First-principles data

r2SCAN meta-GGA run on HoLiP₄O₁₂ (C2/c, no. 15) finished: average on-site harmonic force constant for lithium = 66 N/m, average on-site harmonic force constant for holmium = 214 N/m, average on-site harmonic force constant for phosphorus = 1046 N/m, average on-site harmonic force constant for oxygen = 397 N/m
r2SCAN meta-GGA run on ScGdS₃ (Pnma, no. 62) finished: MFP below which phonons contribute 50% of κ_lat at 300 K (r²SCAN, BTE) = 19.8 nm, Γ_4ph/Γ_total of heat-carrying phonons at 300 K (r2SCAN, BTE) = 14.8 %
r2SCAN meta-GGA run on NdPS (Pnma, no. 62) finished: average on-site harmonic force constant for neodymium = 136 N/m, average on-site harmonic force constant for phosphorus = 150 N/m, average on-site harmonic force constant for sulfur = 115 N/m
r²SCAN+U run on Ni₂Sr₃O₅ (Immm, no. 71) finished: high-frequency dielectric constant = 5.08, lattice contribution to the static dielectric constant = 7.62, refr. index = 2.25, double refraction = 0.326, sub-gap reflectivity R = 0.148, optical polarizability = 18.6 Å³ per formula unit
r²SCAN+U run on CrAg₂F₅ (Immm, no. 71) finished: net spin moment = 0.00 μB per atom
r2SCAN meta-GGA run on Al₆W (Cmcm, no. 63) finished: W 5d orbital occupancy per atom = 5.7, DOS-weighted average of E − E_F over occupied W 5d states = -2.10 eV, Al 3p orbital occupancy per atom = 2.0, DOS-weighted average of E − E_F over occupied Al 3p states = -3.80 eV
r²SCAN+rVV10 run on Tl₃AsS₃ (R3m, no. 160) finished: percent expansion of the a axis for 1% volume expansion = 0.33, percentage change in lattice constant c for a volume change of 1% = 0.33
HSE06 hybrid DFT run on NH₄VO(PO₄)·H₂O (P2₁, no. 4) finished: computed VBM–CBM gap = 3.99 eV
r2SCAN meta-GGA run on Y₆CN₂ (C2/m, no. 12) finished: mass per unit volume = 4.90 g/cm³, energy relative to the most stable decomposition products = 42 meV atom⁻¹, cohesive energy = 5.62 eV atom⁻¹, density of states at the Fermi level = 0.53 per eV per atom
r2SCAN meta-GGA run on IrCuSr₃O₆ (C2/c, no. 15) finished: elastic modulus c46 = -0.2 GPa
r²SCAN+rVV10 run on Bi₂Sr₂Ba (P3̄m1, no. 164) finished: r.m.s. amplitude of thermal vibration of Ba along the c-axis at T = 298 K = 0.132 Å, Ba RMS displacement ⊥ c at 298 K = 0.137 Å, r.m.s. amplitude of thermal vibration of Sr along the c-axis at T = 298 K = 0.162 Å, Sr RMS displacement ⊥ c at 298 K = 0.124 Å, r.m.s. amplitude of thermal vibration of Bi along the c-axis at T = 298 K = 0.148 Å, Bi RMS displacement ⊥ c at 298 K = 0.120 Å
r2SCAN meta-GGA run on Al₃B₂As₅ (100) (Imm2, no. 44), thickness t = 5.6 Å finished: surface EA = 5.22 eV